Calculated properties

formula & symmetry & system & functional & remark & surface ionization potential (IP) [eV] & experimental value \\
\hline
Ga$_{4}$Se$_{3}$S & Cm, monoclinic & 2D sheet, 1 layer thick & PBEsol+D3 & doubtful & 5.95 & - \\
AuLaBaTe$_{2}$S & Cmcm, orthorhombic & (130) surface, outermost layer Au, subsurface S, from the bulk band edges & r²SCAN+rVV10 & - & 4.25 & - \\
Sn$_{7}$Mg$_{12}$Ba$_{2}$ & P$\bar{3}$, trigonal & (11$\bar{2}$0) surface, outermost layer Mg, subsurface Sn, from the bulk band edges & r²SCAN & - & 3.55 & - \\
Cd3ZnO4 & Pmn21 & (100) surface, ending in CdZnO2 over O, from the bulk band edges & r²SCAN & - & 6.17 & - \\
Cu$_{2}$O & Cmcm, orthorhombic & (010) surface, outermost layer Cu, subsurface O, from the bulk band edges & r²SCAN & - & 4.51 & Cu2O (Pn-3m): surface ionisation energy = 5.4 eV \\
RhCuSiS$_{4}$ & Imma, orthorhombic & (101) surface, outermost layer a half layer of Si, subsurface Cu, from the bulk band edges & r²SCAN & - & 5.60 & - \\
SnTi$_{3}$O$_{7}$ & P2$_{1}$/m, monoclinic & (110) surface & r²SCAN & - & 5.91 & - \\
Ag2CdSiS4 & Pmn21 & (110) surface, ending in Cd over S, from the bulk band edges & r²SCAN & - & 5.57 & - \\